When CrAu8 (I4/mmm) is calculated with PBEsol, the bulk modulus is 168 GPa.
When tetragonal AlZn₃Pd₄Sr₂ (#115) is calculated with r2SCAN, the bulk modulus is 82 GPa.
When tetragonal Ga₄Cu₄Sr (#87) is calculated with r2SCAN, the bulk modulus is 84 GPa.
We ran r2SCAN on cubic NaPF₆ (#225) and found that its bulk modulus is 27 GPa.